First-principles data

According to r2SCAN, monoclinic CaMgGe2S6 (space group C2/c, no. 15) has an effective mass of holes at an angle of 4° to [10−1] of 0.61 m₀, a m_h* (29° from c*) of 2.9 m₀ and a b-axis hole effective mass of 4.0 m₀.
According to r2SCAN, rhombohedral BaCa6O(AsO4)4 (space group R-3m, no. 166) has an in-plane (ab) hole effective mass of 9.0 m₀.
According to r2SCAN, monoclinic Ba2Hg(BO3)2 (space group C2/m, no. 12) has a b-axis hole effective mass of 0.55 m₀ and a hole effective mass along c of 3.6 m₀.
At the r2SCAN+rVV10 level, C18H16N2PtS2 (space group Cc) shows a hole effective mass at 8° from the normal to the bc plane of 12 m₀ and a m* of holes at 8° from the c-axis of 36 m₀.